With DFT-r2SCAN, we obtain for GaAl₃P₂Bi₂ [R3m, No. 160] (+0.75% biaxial strain parallel to (0001)) an a of 4.209 angstrom, a c-axis lattice parameter of 41.02 angstrom, a ρ of 4.990 g/cm3, an average nearest-neighbor distance of 2.496 angstrom, a minimum first-shell coordination distance d_min of Ga of 2.516 angstrom and a longest Ga–neighbour distance in the first coordination sphere of 2.735 angstrom.

Calculations on Cs₂ZnF₅ [P4/mmm, No. 123] (-2% biaxial strain parallel to (001)) with DFT-r2SCAN yield a lowest Γ-point phonon frequency excluding acoustic modes (imaginary reported as negative) of 57.55 cm^-1.

Calculations on a complex of a gallium-on-arsenic antisite defect and a silicon-for-arsenic substitution (GaAs–SiAs) in gallium monoarsenide (GaAs) with DFT-r2SCAN yield a (1+/0) charge transition level above the VBM of -0.03 eV, a (0/1-) charge transition level above the VBM of 0.19 eV, a (1-/2-) charge transition level above the VBM of 0.57 eV and a (2-/3-) charge transition level above the VBM of 0.93 eV.

With DFT-r2SCAN, we obtain for La₄Zr₃O₁₂ [P-1, No. 2] a mean atoms-in-molecules (AIM) charge on La of 2.15 e, a mean atoms-in-molecules (AIM) charge on Zr of 2.64 e and a mean atoms-in-molecules (AIM) charge on O of -1.38 e.

Calculations on silver(I) periodate (AgIO₄) [I4₁/a, No. 88] with DFT-r2SCAN yield a highest polar longitudinal optical phonon frequency of 807 cm^-1.

Calculations on PdCu3Zn4 [P4/mmm] with DFT-r2SCAN yield a density of states at the Fermi energy of 0.27 per eV per atom.

With DFT-r2SCAN, we obtain for Ti₂Cu₂Zn [I4/mmm, No. 139] an ε_1 at 633 nm of -7.4 and an Im(ε) at 633 nm of 28.

As measured, ZrZn2 (cubic Laves, MgCu2 type, Fd-3m) has a Debye temperature of 327 K (calorimetric, low-temperature heat capacity). With DFT-r2SCAN, we obtain for ZrZn₂ [P6₃/mmc, No. 194] (remark: metallic, and in good metals electrons carry most of the heat) a Pugh's ductility index (B/G) of 1.46, a speed of sound (longitudinal) of 5.52 km s⁻¹, a transverse speed of sound of 3.30 km s⁻¹, a mean acoustic wave velocity of 3.66 km s⁻¹, a T_Debye of 423 K and a minimal lattice thermal conductivity (k_min) of 1.0 W/mK.

Calculations on lanthanum yttrium sulfide (LaYS₃) [Pnma, No. 62] (calculated at 300 K) with DFT-r2SCAN yield a frequency below which phonons contribute 50% of κ_L in 100 nm grains of 71 cm^-1 and a frequency below which phonons contribute 90% of κ_L in 100 nm grains of 154 cm^-1.

With r2SCAN+rVV10, we obtain for K₆OI₂Cl₂ [C2/m, No. 12] a shortest K–O bond length of 2.60 angstrom, a shortest K–Cl bond length of 3.09 angstrom and a shortest K–I bond length of 3.46 angstrom.

With r2SCAN+rVV10, we obtain for Y₂Te₂S [Ibam, No. 72] a vibrational free energy at 50 K of 25 meV/atom, a vibrational free energy at 100 K of 19 meV/atom, a vibrational free energy at 200 K of -5 meV/atom, a vibrational free energy at 298 K of -41 meV/atom, a vibrational free energy at 600 K of -193 meV/atom and a vibrational free energy at 1000 K of -455 meV/atom.

With DFT-r2SCAN, we obtain for CsHo(SeO4)2 [P-3] (remark: 4f levels left out) a calculated band gap of 5.0 eV.

Calculations on rhombohedral barium titanate (11-20) covered by Sr₂PdO₃(001) with r2SCAN+rVV10 with HSE06 band edges yield a valence band lineup (Sr₂PdO₃ measured from BaTiO₃) of 2.22 eV and a conduction band lineup (Sr₂PdO₃ measured from BaTiO₃) of 0.586 eV.

Calculations on SrY2MnN4 [Cmcm] with r2SCAN+SOC yield a magnetic anisotropy energy density of 0.14 MJ/m³ and a magnetocrystalline anisotropy energy of 0.10 meV per magnetic atom.

With r2SCAN+U+rVV10, we obtain for RbBaFe₂Br₈ [P-1, No. 2] a mean atoms-in-molecules (AIM) charge on Rb of 0.89 e, a mean atoms-in-molecules (AIM) charge on Ba of 1.61 e, a mean atoms-in-molecules (AIM) charge on Fe of 1.31 e and a mean atoms-in-molecules (AIM) charge on Br of -0.64 e.

Calculations on a chlorine-for-fluorine substitution (ClF) in rutile magnesium difluoride with DFT-HSE06 yield a (2+/1+) charge transition level above the VBM of 0.25 eV, a (2+/1+) charge transition level below the CBM of 9.22 eV, a (1+/0) charge transition level above the VBM of 1.52 eV and a (1+/0) charge transition level below the CBM of 7.95 eV.

Calculations on nickel fluoride (100) covered by Ca₃SnO(100) with r2SCAN+rVV10 with HSE06 band edges yield a valence band lineup (Ca₃SnO measured from NiF₂) of 4.80 eV and a conduction band lineup (Ca₃SnO measured from NiF₂) of -0.95 eV.

Calculations on Pb₂Zn₂BiSbF₂ [P4mm, No. 99] with MS0 yield a calculated band gap of 0.0 eV.

Calculations on C₁₈H₁₁BrCl₂N₂O [P-1, No. 2] with r2SCAN+rVV10 yield a magnitude of the Br quadrupole coupling constant of 531 MHz and a highest pure quadrupole resonance frequency of bromine of 266 MHz.

With DFT-PBEsol, we obtain for V₃SnO₈ [Immm, No. 71] an electronic density of states near the Fermi level (within about 0.4 eV) of 0.447 states/eV per atom, a degree of spin polarisation around E_F of 89.71 %, a VRH shear modulus G of 102.4 GPa, a Young's modulus (Voigt–Reuss–Hill average) of 267.7 GPa, a Γ-point frequency of the computational cell's topmost phonon branch of 713.3 cm^-1 and a maximum local spin moment of 0.980 μ_B.

With HSE06, on the structure from r2SCANh, we obtain for BaMo3O10 [P21/c] a HSE06 electronic dielectric constant of 4.08.

Calculations on SrCuTiS₃ [Cmcm, No. 63] with DFT-r2SCAN yield a bulk modulus B_0 of 70 GPa.

With DFT-r2SCAN, we obtain for LiPt₂Al [I4/mmm, No. 139] a density of states at the Fermi energy of 0.17 per eV per atom.

With r2SCAN+SOC, we obtain for electrons in Mg4CdS5 [I-4m2] a Seebeck coefficient (1e+18 cm⁻³ doping, 300 K) of -335 μV K⁻¹, a Seebeck coefficient (1e+19 cm⁻³ doping, 300 K) of -153 μV K⁻¹ and a Seebeck coefficient (1e+20 cm⁻³ doping, 300 K) of -41 μV K⁻¹.

Calculations on electrons as charge carriers in LiSr₂ReO₆ [I4/m, No. 87] with r2SCAN+SOC yield a Seebeck coefficient (1e+18 cm⁻³ doping, 900 K) of -766 μV K⁻¹, a Seebeck coefficient (1e+19 cm⁻³ doping, 900 K) of -568 μV K⁻¹, a Seebeck coefficient (1e+20 cm⁻³ doping, 900 K) of -370 μV K⁻¹ and a Seebeck coefficient (1e+21 cm⁻³ doping, 900 K) of -182 μV K⁻¹.

With DFT-r2SCAN, we obtain for monoclinic barium carbonate a minimum first-shell coordination distance d_min of C of 1.288 angstrom and a longest C–neighbour distance in the first coordination sphere of 1.291 angstrom.

Calculations on LaO(O₂) [Cmcm, No. 63] with DFT-r2SCAN yield a vibrational free energy at 50 K of 59 meV/atom, a vibrational free energy at 100 K of 56 meV/atom, a vibrational free energy at 200 K of 44 meV/atom, a vibrational free energy at 298 K of 24 meV/atom, a vibrational free energy at 600 K of -77 meV/atom and a vibrational free energy at 1000 K of -267 meV/atom.

With DD-RSH-CAM, we obtain for a zirconium-for-lanthanum substitution (ZrLa) in strontium lanthanum gallate (SrLaGaO₄) [I4mm, No. 107] (remark: further charges may be stable) a (1+/0) charge transition level above the VBM of 5.39 eV and a (1+/0) charge transition level below the CBM of 0.53 eV.

Calculations on Mo on Sn's site in Zn2SnSiAs4 [I-4] with the study of a defect in HSE06 (with r2SCAN's lattice and size correction) yield a HSE06 donor charge transition level below the conduction band minimum of 1.37 eV, an E_A − E_VBM of the defect (HSE06) of 1.17 eV and a HSE06 depth of the defect's deepest level from the nearer band edge of 0.25 eV.

Calculations on K₂In₂Sb₂O [C2/m, No. 12] with r2SCAN+rVV10 yield an energy offset between the first and second valence bands of 0.17 eV.

With G0W0 from HSE06 with spin-orbit coupling, we obtain for HgGaAsTe [P3m1, No. 156] (start: HSE06) a G0W0 class margin of 0.44 eV.

With DFT-r2SCAN, we obtain for ScCoNiB₂ [I-4m2, No. 119] a CIELAB lightness L* of 79, an a* value of 3, a b* coordinate in CIELAB colour space of 4 and a C* value in CIELAB color space of 5.